Simulation summary

Crystal	Space group	Method	Critical temperature within the anisotropic Migdal–Eliashberg formalism [K]
C14 Laves phase Na2Ba	P63/mmc	anisotropic Eliashberg theory in PBEsol	0.0